Simulation summary

rhombohedral Ge4Zr5 in R3 by DFT-r2SCAN => total magnetic moment per atom 0.00 μ_B/atom
MnPd5 in Amm2, -1.5% uniaxial strain along [100] by DFT-r2SCAN => total magnetic moment per atom 0.00 μ_B/atom
Mn2FeB2 in Pmmn by DFT-r2SCAN => total magnetic moment per atom 1.34 μ_B/atom
cubic Eu3HgO in Pm-3m by r2SCAN+rVV10 => total magnetic moment per atom 4.49 μ_B/atom
tetragonal Cr2RhV3 in P4/mmm by DFT-r2SCAN => total magnetic moment per atom 0.04 μ_B/atom
tetragonal CuFeNi in P4/nmm by DFT-r2SCAN => total magnetic moment per atom 0.00 μ_B/atom
Cs2Mg3ScF12 in R-3m by DFT-r2SCAN => total magnetic moment per atom 0.06 μ_B/atom
hexagonal AlC2Cr4Ga in P-6m2 by DFT-r2SCAN => total magnetic moment per atom 0.00 μ_B/atom
monoclinic Bi2CoMgO6 in P2_1/c by r2SCAN+U => total magnetic moment per atom 0.08 μ_B/atom
YTi4N6 in Cmcm by DFT-r2SCAN => total magnetic moment per atom 0.00 μ_B/atom
rhombohedral AlHf in R-3m by DFT-r2SCAN (remark: the magnetic order is undecided) => total magnetic moment per atom 0.01 μ_B/atom
tetragonal Br4Cs2I2U in I4/mmm by r2SCAN+U => total magnetic moment per atom 0.22 μ_B/atom